cubic BaHg (#221)
functional: r²SCAN+rVV10
volume of the conventional unit cell (2 atoms): 69.90 Å³

monoclinic Sr2Bi2O2Se3 (#12)
functional: DFT-r2SCAN
volume of the conventional unit cell: 446.2 Å³
number of atoms in the cell: 18

tetragonal ordered Sc0.8In0.2N (#87)
functional: DFT-HSE06
volume of the conventional unit cell: 230.9 Å³
number of atoms in the cell: 20
volume per atom: 11.54 Å³

beta-NbPt3
functional: MS2
volume of the conventional unit cell (Z = 4): 245.3 Å³

Ga2AlNAs2 (I-4m2)
functional: DFT-PBE
volume of the conventional unit cell (Z = 2): 231.2 Å³
volume per atom: 19.27 Å³

orthorhombic Hf2Zn3Al3 (#47)
functional: DFT-r2SCAN
volume of the conventional unit cell (8 atoms): 129.8 Å³

triclinic C18H10Cl2O2S2 (#2)
functional: PET-OMAD-S+D3(BJ) (machine-learned potential)
volume of the conventional unit cell (34 atoms): 360.3 Å³

Ge2Si3 (R3m)
functional: optPBE-vdW
volume of the conventional unit cell (hexagonal axes): 653.7 Å³
number of atoms in the cell: 30

trigonal Ag7Cr2F9 (#143)
functional: DFT-r2SCAN
volume of the conventional unit cell (Z = 1): 265.1 Å³

triclinic calcium triphosphide (#2)
functional: r²SCAN+rVV10
volume of the conventional unit cell: 159.8 Å³
number of formula units Z: 2
volume per atom: 19.98 Å³

monoclinic K2PbHfTe4 (#10)
functional: DFT-HSE06
volume of the conventional unit cell (Z = 1): 283.0 Å³

tetragonal BeZnS2 (#115)
functional: DFT (LDA)
volume of the conventional unit cell (Z = 1): 64.37 Å³

trigonal K2Tl4O7 (#162)
functional: DFT-r2SCAN
volume of the conventional unit cell: 218.1 Å³
number of atoms in the cell: 13

trigonal AuSbPF (#156)
functional: PBE+D3(BJ)
volume of the conventional unit cell (Z = 1): 88.08 Å³

monoclinic Au5Ge (#5)
functional: DFT-r2SCAN
volume of the conventional unit cell (Z = 2): 211.6 Å³

V4O3F9 (P1)
functional: r²SCAN+U
volume of the conventional unit cell: 201.3 Å³
number of formula units Z: 1

In2S5 (Cc)
functional: r²SCAN+rVV10
volume of the conventional unit cell (28 atoms): 661.1 Å³
volume per atom: 23.61 Å³

tetragonal Cd3Sn (#139)
functional: r²SCAN+rVV10
volume of the conventional unit cell: 182.2 Å³
number of atoms in the cell: 8

AgSb2F12 (P-1)
functional: r²SCAN+D3(BJ)
volume of the conventional unit cell (Z = 1): 210.9 Å³

triclinic InSO3H (#2)
functional: DFT-r2SCAN
volume of the conventional unit cell: 152.0 Å³
number of atoms in the cell: 12
volume per atom: 12.67 Å³

monoclinic Ni9Al2O12 (#12)
functional: r²SCAN+U
volume of the conventional unit cell: 422.7 Å³
number of atoms in the cell: 46

BaPdS3 (P63/mmc)
functional: MACE-MPA-0 (machine-learned potential)
volume of the conventional unit cell (10 atoms): 230.2 Å³

trigonal Hf2TiNb3C2 (#156)
functional: PET-OMat-S (machine-learned potential)
volume of the conventional unit cell (8 atoms): 128.8 Å³

Mg2YSi2 (P4/mmm)
functional: DFT-r2SCAN
volume of the conventional unit cell: 100.8 Å³
number of atoms in the cell: 5

hexagonal Ge3Si (#187)
functional: DFT-r2SCAN
volume of the conventional unit cell: 176.4 Å³
number of formula units Z: 2
volume per atom: 22.05 Å³

hexagonal Y3RhGa3Si2 (#189)
functional: DFT-HSE06
volume of the conventional unit cell: 171.0 Å³
number of atoms in the cell: 9

tetragonal Mn2Co5Ni (#123)
functional: DFT-PBEsol
remark: doubtful
volume of the conventional unit cell: 80.77 Å³
number of atoms in the cell: 8

orthorhombic Ag9Li (#47)
functional: optPBE-vdW
volume of the conventional unit cell: 177.8 Å³
number of formula units Z: 1

perovskite YTiO3
functional: BEEF-vdW
volume of the conventional unit cell: 236.2 Å³
number of formula units Z: 4
volume per atom: 11.81 Å³

La5Ni4P5 (R-3m)
functional: DFT-PBE
volume of the conventional unit cell (hexagonal axes, 42 atoms): 855.5 Å³

rhombohedral Ba2Pd5Au12 (#166)
functional: DFT-r2SCAN
volume of the conventional unit cell (hexagonal axes): 1113 Å³
number of atoms in the cell: 57

hexagonal KBaMo6Te6 (#174)
functional: r²SCAN+SOC
volume of the conventional unit cell (14 atoms): 375.2 Å³